Simulation summary

When the 99Ru Mössbauer resonance in Sc₆MnRu₅ (Immm, #71) is calculated with DFT-r2SCAN, the mean isomer shift δ with respect to metallic ruthenium is -0.11 mm/s.

When the 99Ru Mössbauer resonance in MnFeRuGa (Cm, #8) is calculated with DFT-r2SCAN, the mean isomer shift δ with respect to metallic ruthenium is -0.27 mm/s.

We ran DFT-r2SCAN on the 99Ru Mössbauer resonance in Zr₅NbRu₄ (P4/mmm, #123) and found that its mean isomer shift δ with respect to metallic ruthenium is -0.04 mm/s.

We ran DFT-r2SCAN on the 99Ru Mössbauer resonance in NbRu₃Ga₂ (P4/mmm, #123) and found that its mean isomer shift δ with respect to metallic ruthenium is -0.39 mm/s.